Calculated properties

[r²SCAN] orthorhombic PbLa3VO8 (lead lanthanum vanadium oxide) in Cmcm: compression modulus = 97 GPa
[r2SCAN+rVV10] triclinic C13H20ClN3O2 in P-1: V_zz at the Cl nucleus = -2.43 ×10²¹ V/m², EFG asymmetry parameter η at the Cl site = 0.93, absolute value of the nuclear quadrupole coupling constant of chlorine = 4.80 MHz, highest ν_NQR(Cl) = 2.72 MHz
[HSE] tetragonal MgAg2GeO4 in I-4: clamped-ion dielectric permittivity ε(∞) = 3.62, refractive index = 1.90, birefringence magnitude = 0.036, normal-incidence reflectance below the band gap = 0.097, electronic polarizability = 12.2 Å³ per formula unit
[DD-RSH-CAM] tetragonal Ge3O4 in P42/mbc, substitutional C on the O site, Wyckoff site 8h, x = 0.1, y = 0.62, z = 0 (remark: further charges may be stable): E(-1/0) - E_VBM = 1.38 eV, E_CBM - E(-1/0) = 2.49 eV, E(-2/-1) - E_VBM = 1.86 eV, E_CBM - E(-2/-1) = 2.01 eV
[r²SCAN] Fe5Co4 in I4/mmm, (301) surface: vacuum work function = 4.88 eV
[r2SCAN+rVV10 shifted to the HSE06 gap] Tl2MnSnSe4 in I-42m: n_⊥c (λ = 589 nm) = 3.55, refractive index for 589 nm light polarised parallel to the c-axis = 3.80
[r²SCAN] tetragonal intermetallic Sc2RhSn in P4/mmm: hyperbolic spectral bandwidth Δ(ħω) = 0.00 eV, interband ε_2 averaged over 800–2500 nm = 28
[r2SCAN+rVV10] Pt2ThSe2S2 in C2/c: formation energy per atom = -1.12 eV atom⁻¹
[r²SCAN] YMg2Au4In in R-3m: stiffness matrix element C11 = 147 GPa, stiffness matrix element C12 = 62.1 GPa, stiffness matrix element C13 = 66.8 GPa, stiffness matrix element C33 = 83.5 GPa, stiffness matrix element C44 = 27.4 GPa, stiffness matrix element C14 = -11.3 GPa
[PBEsol+DMFT] trigonal NbVTe4 (niobium vanadium telluride) in P-3m1, (1+1) SL: largest persistent d-electron local moment in the paramagnet = 1.111 μB, largest instantaneous d-shell magnetic moment = 2.182 μB, quasiparticle mass enhancement factor m*/m_b = 1.685
[r2SCAN+rVV10] monoclinic Sn4TeSe3 in Pm: shear modulus of elasticity = 18.9 GPa, Young modulus = 46.6 GPa, Poisson's ratio (μ) = 0.23, ρ = 6.10 g/cm^3, bulk modulus under hydrostatic loading = 27.8 GPa, elastic anisotropy (universal index) = 1.5
[r²SCAN] Ca2GaN in Cmcm: average volume per atom = 20.3 Å³/atom
[HSE] rhombohedral Pa2O4S in R-3m: calculated band-gap energy = 2.37 eV
[r2SCAN+rVV10] Ag5Ge2Te7 in C2: formation energy per atom = -0.05 eV atom⁻¹
[r²SCAN] trigonal TiHf3As2P2 in P3m1: ρλ along the worst axis = 50.3 ×10⁻¹⁶ Ω m²
[r2SCAN+U] orthorhombic CoO(OH) (cobalt(III) oxyhydroxide) in Pnma: ρ = 5.40 g/cm^3, energy relative to competing phases = 22 meV/atom; vs measured: CoO(OH) (NaHF2 type, R-3m): density 4.92 g/cm³ (X-ray density, X-ray powder diffraction)